{"compound": "monoclinic Hf2Ta3Ge4", "space_group": "P2_1/c, no. 14", "method": "r2SCAN", "formation energy relative to the convex hull [meV/atom]": 0.0, "cohesive energy Ec [eV atom⁻¹]": 6.38, "DOS(EF) [per eV per atom]": 0.32, "unrenormalised electronic heat capacity coefficient [mJ/(mol K²)]": 6.84, "mass density [g/cm^3]": 12.8, "formation energy with SOC [eV atom⁻¹]": -0.594}
{"compound": "orthorhombic V6FeIr", "space_group": "Amm2, no. 38", "method": "r2SCAN", "formation energy relative to the convex hull [meV/atom]": 52, "cohesive energy Ec [eV atom⁻¹]": 5.25, "DOS(EF) [per eV per atom]": 0.59, "unrenormalised electronic heat capacity coefficient [mJ/(mol K²)]": 11.20, "mass density [g/cm^3]": 8.85, "formation energy with SOC [eV atom⁻¹]": -0.276}
{"compound": "tetragonal Y8Zn", "space_group": "I4/mmm, no. 139", "method": "r2SCAN", "formation energy relative to the convex hull [meV/atom]": 162, "cohesive energy Ec [eV atom⁻¹]": 3.75, "DOS(EF) [per eV per atom]": 1.10, "unrenormalised electronic heat capacity coefficient [mJ/(mol K²)]": 23.40, "mass density [g/cm^3]": 4.63}
{"compound": "orthorhombic SrAg3Au", "space_group": "Cmcm, no. 63", "method": "r2SCAN", "formation energy relative to the convex hull [meV/atom]": 61, "cohesive energy Ec [eV atom⁻¹]": 3.05, "DOS(EF) [per eV per atom]": 0.40, "unrenormalised electronic heat capacity coefficient [mJ/(mol K²)]": 4.70, "mass density [g/cm^3]": 8.84, "formation energy with SOC [eV atom⁻¹]": -0.285}
{"compound": "orthorhombic Y3Ir", "space_group": "Cmcm, no. 63", "method": "r2SCAN", "formation energy relative to the convex hull [meV/atom]": 38, "cohesive energy Ec [eV atom⁻¹]": 5.43, "DOS(EF) [per eV per atom]": 0.92, "unrenormalised electronic heat capacity coefficient [mJ/(mol K²)]": 8.64, "mass density [g/cm^3]": 6.98, "formation energy with SOC [eV atom⁻¹]": -0.554}
{"compound": "trigonal NaAgInCl6", "space_group": "P312, no. 149", "method": "r²SCAN+rVV10", "formation energy relative to the convex hull [meV/atom]": 33, "cohesive energy Ec [eV atom⁻¹]": 2.93, "DOS(EF) [per eV per atom]": 0.67, "unrenormalised electronic heat capacity coefficient [mJ/(mol K²)]": 14.13, "mass density [g/cm^3]": 3.45}
{"compound": "tetragonal SrIrGeSi2", "space_group": "I4mm, no. 107", "method": "r2SCAN", "formation energy relative to the convex hull [meV/atom]": 32, "cohesive energy Ec [eV atom⁻¹]": 5.06, "DOS(EF) [per eV per atom]": 0.35, "unrenormalised electronic heat capacity coefficient [mJ/(mol K²)]": 4.15, "mass density [g/cm^3]": 7.20, "formation energy with SOC [eV atom⁻¹]": -0.628}
{"compound": "La2Ni4SbP3", "space_group": "P-4m2", "method": "r2SCAN", "formation energy relative to the convex hull [meV/atom]": 125, "cohesive energy Ec [eV atom⁻¹]": 4.82, "DOS(EF) [per eV per atom]": 0.43, "unrenormalised electronic heat capacity coefficient [mJ/(mol K²)]": 10.1, "mass density [g/cm^3]": 7.28, "formation energy with SOC [eV atom⁻¹]": -0.901}